First-principles data

## Ba3Pt7In2 (space group R-3m)
DFT (r2SCAN) results
real dielectric function ε1(633 nm): -2.1
ε2 at 633 nm: 21

## Cl2 H2 Th1 (space group R3̄m, rhombohedral)
hybrid DFT (HSE06) results
theoretical monolayer band gap: 3.89 eV

## amorphous aluminum silicon oxynitride (Al₀.₇₆Si₀.₂₄O₀.₆₇₉N₀.₆₂₇)
r2SCAN+rVV10 results
remark: a learned potential made the glass
high-frequency dielectric constant ε∞: 3.46
static dielectric constant: 9.06

## Al1 O6 Te1 Y1 (space group P3̄1c, trigonal)
DFT (r2SCAN) results
Vzz at the Y nucleus: -4.33 ×10²¹ V/m²
η of the EFG at Y: 0.00
Vzz at the Al nucleus: 0.43 ×10²¹ V/m²
η of the EFG at Al: 0.00
magnitude of CQ(Al): 1.54 MHz
highest NQR transition frequency for Al: 0.463 MHz

## SrBr₂·H₂O (space group Pnma, orthorhombic), conduction-band electrons
HSE06+SOC results
thermoelectric power at 600 K and a carrier density of 1e+18 cm⁻³: -434 μV K⁻¹
thermoelectric power at 600 K and a carrier density of 1e+19 cm⁻³: -241 μV K⁻¹
thermoelectric power at 600 K and a carrier density of 1e+20 cm⁻³: -87 μV K⁻¹

## Cl12 Cs4 Pb1 Sn3 (space group Im3̄m, cubic)
r2SCAN+SOC results
magnitude of the valence-band spin splitting: 0.00 meV
valence-band spin-splitting coefficient α: 0.00 eV Å
conduction-band spin splitting Δc: 0.00 meV
conduction band spin splitting parameter αc: 0.00 eV Å

## Ir2 Ru1 V1 (space group Ama2, orthorhombic)
DFT (r2SCAN) results
L*: 85
color coordinate a*: -1
CIE b*: -4
CIE 1976 a,b chroma: 4

## As1 Ge1 P1 (space group C2, monoclinic)
r2SCAN+rVV10 and r2SCAN results
remark: signs depend on the cell's orientation
piezoelectric strain coefficient d14: 1.0 pC/N
piezoelectric strain coefficient d16: 3.1 pC/N
piezoelectric strain coefficient d21: 1.3 pC/N
piezoelectric strain coefficient d22: -1.5 pC/N
piezoelectric strain coefficient d23: 0.1 pC/N
piezoelectric strain coefficient d25: -0.8 pC/N